Calculated properties

## IrSe2 (Pnma)
HSE results
theoretical E_g: 0.00 eV
experiment: IrSe2 (orthorhombic, Pnma): optical gap = 1.0 eV (polycrystal, p-type, approximate value)